Calculated properties

Within HSE06+BSE, tetragonal strontium squarate (SrC$_4$O$_4$) in I4$_1$/amd (on the lattice of CaC4O4) is found to have a binding energy E$_b$ of the lowest-energy direct exciton of 2.550 eV, a photon energy of the first optically allowed exciton resonance of 4.447 eV and a refractive index n at 589 nm with electron-hole interaction of 1.806.
rhombohedral lanthanum yttrium oxide (LaYO$_3$) in R$\bar{3}$ was studied in HSE06+BSE (remark: doubtful), where its binding energy E$_b$ of the lowest-energy direct exciton equals 0.668 eV, its photon energy of the first optically allowed exciton resonance equals 5.257 eV and its refractive index n at 589 nm with electron-hole interaction equals 2.083.
Within HSE06+BSE, rock-salt potassium fluoride (+1.6% biaxial strain in the (111) plane, other dimensions held) is found to have a binding energy E$_b$ of the lowest-energy direct exciton of 1.726 eV, a photon energy of the first optically allowed exciton resonance of 6.172 eV and a refractive index n at 589 nm with electron-hole interaction of 1.475. In the lab, unstrained KF (Fm-3m) shows an exciton binding energy of 0.9 eV and a refractive index of 1.361 (at 589 nm, 298 K).
Within HSE06+BSE, cubic MgS$_2$ (magnesium sulfide) in Pa$\bar{3}$ is found to have a binding energy E$_b$ of the lowest-energy direct exciton of 0.640 eV, a photon energy of the first optically allowed exciton resonance of 3.137 eV and a refractive index n at 589 nm with electron-hole interaction of 2.469.